First-principles data

r2SCAN run on Ir4Ga3Ge [P4/mmm] finished: minimum optical phonon frequency ω_min at the Γ point (imaginary modes negative) = 54.47 cm⁻¹
r2SCAN run on Bi2B8O15 [P-1] finished: C44 = 25.3 GPa, C55 = 9.0 GPa, C66 = 45.0 GPa, C14 = -3.7 GPa, C15 = -4.0 GPa, C16 = 22.3 GPa
r2SCAN run on IrMo2B2 [Pnnm, #58] finished: C44 = 193 GPa, C55 = 190 GPa, C66 = 146 GPa
HSE06 run on MgCdHg2Se4 [I-42m], +0.8% uniaxial strain along [100] finished: theoretical band-gap energy = 1.07 eV
r²SCAN+U run on TlAg2CeBr6 [R3] finished: energy above the ground-state hull = 43 meV atom⁻¹, calculated density = 5.29 g/cm³
r²SCAN+rVV10 with HSE06 band edges run on Cu2SiSe3 (010)/indium arsenide (110) junction finished: valence-band edge of Cu2SiSe3 above that of InAs = -0.09 eV, conduction-band edge of Cu2SiSe3 above that of InAs = 1.03 eV
r2SCAN run on SnPt2Ca2 [Immm, #71] finished: D(EF) with spin-orbit interaction = 0.47 per eV per atom
r2SCAN run on ZnPtScY [F-43m, #216] finished: imaginary part of the interband dielectric function at 0.5 eV = 127, imaginary part of the interband dielectric function at 0.75 eV = 55, imaginary part of the interband dielectric function at 1 eV = 22, imaginary part of the interband dielectric function at 1.25 eV = 11, imaginary part of the interband dielectric function at 1.5 eV = 9.3, imaginary part of the interband dielectric function at 2 eV = 6.6
r²SCAN+U+rVV10 run on Mn2TlKCl6 [C2/c, #15] finished: K-site Vzz = 1.12 ×10²¹ V/m², K quadrupolar asymmetry parameter ηQ = 0.95, absolute value of eQV_zz/h at the potassium nucleus = 1.64 MHz, highest pure quadrupole resonance frequency of potassium = 0.933 MHz, Tl-site Vzz = 5.90 ×10²¹ V/m², Tl quadrupolar asymmetry parameter ηQ = 0.01
r2SCAN run on Pd4Mg4Y3 [Immm, #71] finished: average atomic basin volume of yttrium from Bader analysis = 17.1 Å³, average atomic basin volume of magnesium from Bader analysis = 7.6 Å³, average atomic basin volume of palladium from Bader analysis = 37.6 Å³
r2SCAN run on Ga4Mg8Sr [I4/mmm, #139] finished: magnetic moment per atom = 0.00 μB per atom
GW (G0W0 from r²SCAN) run on CaTiO3 [Imma], on the lattice of CaSnO3 finished: theoretical band-gap energy = 3.42 eV [experiment: unstrained CaTiO3 (Pnma): band gap = 3.6 eV (approximate)]
r2SCAN run on Nb2GdK2RbO8 [P-3m1, #164] finished: hole effective mass in the ab plane = 5.5 mₑ, hole effective mass along [001] = 6.7 mₑ
r2SCAN run on In3Rh4Sc(001) surface [I4/mmm, #139], outermost layer a half layer of In, subsurface 2 Rh finished: In surface-atom displacement along the outward normal, referenced to the slab center = -0.15 Å
r²SCAN+rVV10 run on a-ITZO (Zn:Sn:In = 38:37:25) (remark: a learned potential made the glass; this method failed its lab check; its conductivities tend to be low) finished: κAF at 600 K = 0.894 W/m·K
PBEsol run on Ga2Zn2Ba2Sr [R-3m, #166] finished: volume per atom = 32.0 A^3/atom
r2SCAN run on MgCdZn2O4 [R3m] finished: unit cell dimension a = 3.291 Å, c-axis lattice parameter = 32.94 Å
r²SCAN+rVV10 run on Ce2LaK3Se6 [C2/m, #12] finished: electron effective mass along [100] = 14 mₑ, electron effective mass along the b axis = 14 mₑ, conduction-band effective mass normal to the (001) plane = 40 mₑ
r2SCAN run on Zr2CO [R-3m] finished: imaginary part of the interband dielectric function at 0.5 eV = 81, imaginary part of the interband dielectric function at 0.75 eV = 21, imaginary part of the interband dielectric function at 1 eV = 7.1, imaginary part of the interband dielectric function at 1.25 eV = 3.7, imaginary part of the interband dielectric function at 1.5 eV = 5.7, imaginary part of the interband dielectric function at 2 eV = 10
r²SCAN with HSE06 band edges run on BeCdS2 [I-42d, #122], Cd-on-S antisite finished: transition level ε(1-/2-) measured from the VBM = 3.48 eV, transition level ε(1-/2-) measured down from the CBM = 0.05 eV
r2SCAN run on GaIr4Fe3 [P4/mmm, #123] finished: max. atomic moment = 3.43 Bohr magnetons, magnetization = 0.52 T, spin polarization ratio at the Fermi energy (absolute value) = 2 %, energy gain of the FM state over the most stable alternative spin configuration = -80 meV per magnetic atom
r2SCAN run on Co4DyB4 [P4_2/nmc, #137] finished: compression modulus = 237 GPa
r2SCAN run on Ga4RuNi2La [R-3m, #166] finished: La 5d electron count per atom (filled states) = 2.1, occupied La 5d band center relative to the Fermi level = -1.98 eV, La 4f electron count per atom (filled states) = 0.1, occupied La 4f band center relative to the Fermi level = -1.30 eV, Ni 3d electron count per atom (filled states) = 8.9, occupied Ni 3d band center relative to the Fermi level = -1.98 eV
r2SCAN run on Al2IrCoFe2Ti2 [P-4m2, #115] finished: magnetic moment per atom = 0.00 μB per atom
r²SCAN+rVV10 run on AuAc3SiSe7 [P6_3, #173] finished: volume per atom = 27.6 A^3/atom
r2SCAN run on SnInRhRu [Pmmm, #47] finished: worst-axis ρ0λ = 20.9 ×10⁻¹⁶ Ω m²
r²SCAN+rVV10 run on CdMgSi2Sb3As [P1, #1] (remark: doubtful: it includes the strain energy of another functional's geometry) finished: formation enthalpy = -0.07 eV atom⁻¹
r²SCAN+U shifted to the HSE06 gap run on FeCuLi2O4 [P2/m, #10] finished: index of refraction at 589 nm for light polarized perpendicular to the ab-plane = 2.53, refractive index n along [010] at λ = 589 nm = 2.79, index of refraction for a-polarized light (589 nm) = 2.91
HSE06 + SOC run on HgMgSe2 [Cm, #8], electrons finished: thermoelectric power at room temperature and a carrier density of 1e+18 cm⁻³ = -245 μV K⁻¹, thermoelectric power at room temperature and a carrier density of 1e+19 cm⁻³ = -89 μV K⁻¹, thermoelectric power at room temperature and a carrier density of 1e+20 cm⁻³ = -24 μV K⁻¹
r²SCAN shifted to the HSE06 gap run on BeAgTlF4 [P2_1/m, #11] finished: direct absorption onset at α = 1 μm⁻¹ = 4.38 eV, theoretical blueshift of the absorption onset from the bandgap = 0.10 eV, direct absorption onset at α = 10 μm⁻¹ = 5.43 eV, linear absorption coefficient (direct transitions, 589 nm) = 0.00 per μm, photovoltaic efficiency limit of a 0.5 μm film from direct optical transitions = 0.0 %
r²SCAN+rVV10 run on CaInPuBr6 [P-31c] finished: volume per atom = 36.2 A^3/atom
r2SCAN run on Zn3Ir2Sr4 [C2/m, #12], 193Ir Mössbauer spectrum finished: isomer shift at Ir nuclei with respect to a metallic Ir absorber = 0.90 mm/s